Calculated properties

We ran PET-OMat-S (machine-learned potential) on HgPbF6 (space group R-3) (remark: doubtful: it relaxed to a cell whose proportions differ from the given one's by over 8%) and found that its unit cell volume (hexagonal axes) is 431.1 Å³, its number of formula units Z is 3 and its volume per atom is 17.96 Å³. We ran r²SCAN on Gd2Fe17C3 (space group R-3m) and found that its unit cell volume (hexagonal axes) is 829.6 Å³ and its number of atoms in the cell is 66. We ran r2SCAN+rVV10 on InSnSbS (space group R3m) and found that its unit cell volume (hexagonal axes) is 361.7 Å³ and its number of formula units Z is 3. We ran r2SCAN+U on Ba2Ti2O5 (space group Imma) and found that its unit cell volume is 540.4 Å³ and its number of formula units Z is 4. We ran GGA-PBEsol on Heusler Ru2FeSn and found that its unit cell volume (Z = 4) is 232.4 Å³. When BeTe (space group F-43m) is calculated with SCAN, the unit cell volume is 179.5 Å³ and the number of formula units Z is 4. We ran GGA-PBEsol on GaAlBSb3 (space group Cm) and found that its unit cell volume is 297.2 Å³ and its number of atoms in the cell is 12. When NbBiBr (space group P3m1) is calculated with rev-vdW-DF2, the unit cell volume (3 atoms) is 77.20 Å³.